Computed values

We ran r2SCAN meta-GGA on the 119Sn Mössbauer resonance in Sn<sub>2</sub>Zn (Fm-3m) and found that its Sn isomer shift δ (vs. CaSnO<sub>3</sub> or SnO<sub>2</sub>) is 2.70 mm/s and its ΔE<sub>Q</sub>(Sn) is 0.00 mm/s.
We ran r²SCAN+rVV10 on the 119Sn Mössbauer resonance in SnBiSe<sub>3</sub> (P2<sub>1</sub>/m) and found that its Sn isomer shift δ (vs. CaSnO<sub>3</sub> or SnO<sub>2</sub>) is 2.73 mm/s, its ΔE<sub>Q</sub>(Sn) is 0.10 mm/s, its main component V<sub>zz</sub> of the EFG tensor at Sn is 1.09 ×10²¹ V/m² and its η of the EFG at Sn is 0.98.
When the 119Sn Mössbauer resonance in SnGa<sub>4</sub>Zn<sub>2</sub> (C2/m) is calculated with r2SCAN meta-GGA, the Sn isomer shift δ (vs. CaSnO<sub>3</sub> or SnO<sub>2</sub>) is 3.05 mm/s, the ΔE<sub>Q</sub>(Sn) is 0.34 mm/s, the main component V<sub>zz</sub> of the EFG tensor at Sn is -3.67 ×10²¹ V/m² and the η of the EFG at Sn is 0.90.
We ran r2SCAN meta-GGA on the 119Sn Mössbauer resonance in SnCr<sub>4</sub>Se<sub>8</sub> (F-43m) and found that its Sn isomer shift δ (vs. CaSnO<sub>3</sub> or SnO<sub>2</sub>) is 1.88 mm/s and its ΔE<sub>Q</sub>(Sn) is 0.00 mm/s.
We ran r2SCAN meta-GGA on the 119Sn Mössbauer resonance in Sn<sub>2</sub>CuTlS<sub>4</sub> (Cmcm) and found that its Sn isomer shift δ (vs. CaSnO<sub>3</sub> or SnO<sub>2</sub>) is 2.68 mm/s, its ΔE<sub>Q</sub>(Sn) is -0.28 mm/s, its main component V<sub>zz</sub> of the EFG tensor at Sn is 3.21 ×10²¹ V/m² and its η of the EFG at Sn is 0.46.
We ran r2SCAN meta-GGA on the 119Sn Mössbauer resonance in SnK<sub>2</sub>O<sub>2</sub> (P2<sub>1</sub>2<sub>1</sub>2<sub>1</sub>) and found that its Sn isomer shift δ (vs. CaSnO<sub>3</sub> or SnO<sub>2</sub>) is 1.90 mm/s, its ΔE<sub>Q</sub>(Sn) is 2.05 mm/s, its main component V<sub>zz</sub> of the EFG tensor at Sn is -24.0 ×10²¹ V/m² and its η of the EFG at Sn is 0.43.
When the 119Sn Mössbauer spectrum of InGa2Sn (P4/mmm) is calculated with r2SCAN meta-GGA, the Sn isomer shift δ (vs. CaSnO<sub>3</sub> or SnO<sub>2</sub>) is 2.73 mm/s, the ΔE<sub>Q</sub>(Sn) is 0.25 mm/s, the main component V<sub>zz</sub> of the EFG tensor at Sn is -3.05 ×10²¹ V/m² and the η of the EFG at Sn is 0.00.